{"formula": "tetragonal VNi₃ (101)/tetragonal CuBSe₂ (103) interface", "xc": "r2SCAN+rVV10", "remark": "this method failed a lab check: work of separation", "W_sep [J/m2]": 2.91}